Simulation summary

Within r2SCAN, Y₂Ir₂In (C2/c) is found to have a bulk resistivity times mean free path along the axis where the product is largest of 26.1 ×10⁻¹⁶ Ω m².
Within r2SCAN, Na₆PdAu₂ (R3̄m) is found to have a bulk resistivity times mean free path along the axis where the product is largest of 30.6 ×10⁻¹⁶ Ω m².
Fe₄CoSi (P4/mmm) was studied in r2SCAN, where its bulk resistivity times mean free path along the axis where the product is largest equals 106 ×10⁻¹⁶ Ω m².
ordered In₀.₅Ga₀.₅ (P2₁/m) was studied in r2SCAN, where its bulk resistivity times mean free path along the axis where the product is largest equals 10.7 ×10⁻¹⁶ Ω m².